First-principles data

formula; space group; case; functional; remark; result
Ga₄TiO₈; C2/m; N at the O position (N(O)), site multiplicity 4, Wyckoff letter i, coordinates 0.35, 0, 0.54; r2SCAN with HSE06 band edges; -; "unpaired electrons (charge +1) 2; unpaired electrons (charge 0) 1; unpaired electrons (charge -1) 0.00"
CoNbO4; C2/m; Co vacancy; r2SCAN with HSE06 band edges; -; "unpaired electrons (charge 0) 1; unpaired electrons (charge -1) 2; unpaired electrons (charge -2) 1; unpaired electrons (charge -3) 0.00"
BiPS₄; Ibca; Fe at the Bi position (Fe(Bi)), Wyckoff position 8e at (0, 0.25, 0.11); r2SCAN+rVV10 with HSE06 band edges; further charges may be stable; "unpaired electrons (charge 0) 5; unpaired electrons (charge -1) 4"
TaOI₂; C2/m; Cl at the O position (Cl(O)); r2SCAN+rVV10 with HSE06 band edges; further charges may be stable; "unpaired electrons (charge +1) 0.00; unpaired electrons (charge 0) 1"
Cd₂ZnS₃; Imm2; Ni at the Zn position (Ni(Zn)); r2SCAN with HSE06 band edges; -; "unpaired electrons (charge +1) 3; unpaired electrons (charge 0) 2; unpaired electrons (charge -1) 1"
Na₂HfSi₂O₇; P1̄; Hf-on-Si antisite (Hf(Si)), site multiplicity 2, Wyckoff letter i, coordinates 0.19, 0.56, 0.66; r2SCAN with HSE06 band edges; -; "unpaired electrons (charge +1) 1; unpaired electrons (charge 0) 0.00; unpaired electrons (charge -1) 1; unpaired electrons (charge -2) 0.00"
TiSn3O8; Immm; V on Sn's site, site 2b at 0 0.5 0.5; r2SCAN with HSE06 band edges; -; "unpaired electrons (charge +1) 0.00; unpaired electrons (charge 0) 1; unpaired electrons (charge -1) 2"
GeP₂; Pbam; Ge vacancy (V(Ge)), Wyck. 4h, x/a = 0.2, y/b = 0.77, z/c = 0.5; r2SCAN+rVV10 with HSE06 band edges; further charges may be stable; "unpaired electrons (charge 0) 0.00; unpaired electrons (charge -1) 1"
CuHg₂AlSe₄; I4̄; Cu-on-Al antisite (Cu(Al)); r2SCAN+rVV10 with HSE06 band edges; further charges may be stable; "unpaired electrons (charge 0) 2; unpaired electrons (charge -1) 1"
BaIn2O4; P21/c; O vacancy, site 4e at 0.09 0.69 0.45; r2SCAN with HSE06 band edges; -; "unpaired electrons (charge +2) 0.00; unpaired electrons (charge +1) 1; unpaired electrons (charge 0) 0.00"
Sn₃F₈; P2₁/c; Cl at the F position (Cl(F)), Wyckoff position 4e at (0.31, 0.04, 0.14); r2SCAN+rVV10 with HSE06 band edges; further charges may be stable; "unpaired electrons (charge +2) 0.00; unpaired electrons (charge +1) 1; unpaired electrons (charge 0) 0.00"
6H-ZnS; P63mc; Zn on S's site, site 2b at 1/3 2/3 0.96; r2SCAN with HSE06 band edges; further charges may be stable; "unpaired electrons (charge +2) 0.00; unpaired electrons (charge +1) 1; unpaired electrons (charge 0) 0.00; unpaired electrons (charge -1) 1"